DFT results

formula  symmetry  functional  unit cell volume [Å³]  number of atoms in the cell
CdZn2HgSSe3  Cm  LDA  383.8  16
SnCsBSe3  P-1  r²SCAN+rVV10  376.9  12
Al6AgPtRu2  Amm2  r2SCAN  285.4  20
Mn3Mg10O16  Pmmm  r²SCAN+U  290.3  29